Sr2CrSnO6 (space group Fm-3m) by r²SCAN => unit cell volume 492.7 Å³, number of formula units Z 4, volume per atom 12.32 Å³
VSnAs$_{2}$ (space group C2/m, No. 12) by r2SCAN+rVV10 => unit cell volume (Z = 24) 1805 Å³
EuBN (space group Cmcm, No. 63) by r²SCAN => unit cell volume (12 atoms) 159.0 Å³
Zr2IrNi3Si4 (space group P-4m2) by PET-OMat-S (machine-learned potential) => unit cell volume 141.7 Å³, number of formula units Z 1, volume per atom 14.17 Å³
NiHf2GeTe5 (space group R3m) by r2SCAN+rVV10 => unit cell volume (hexagonal axes, 54 atoms) 1506 Å³
Sb$_{3}$As$_{5}$Se$_{12}$ (space group Pm, No. 6) by PET-OMat-S+D3(BJ) (machine-learned potential) => unit cell volume 499.0 Å³, number of atoms in the cell 20, volume per atom 24.95 Å³
AsTeF (space group P63mc) by GGA-PBEsol => unit cell volume (Z = 2) 128.4 Å³, volume per atom 21.40 Å³
In$_{3}$P$_{2}$Sb (space group C222$_{1}$, No. 20) by PET-MAD-S 1.6 (machine-learned potential) => unit cell volume 683.4 Å³, number of atoms in the cell 24